Formula, System, Theory, Theoretical band gap [eV], experiment
anatase titanium dioxide, under 2.5 GPa, GFN1-xTB (tight binding), 1.72, "TiO2 (anatase, I41/amd) at ambient pressure: band gap = 3.3 eV (298 K, stated as direct)"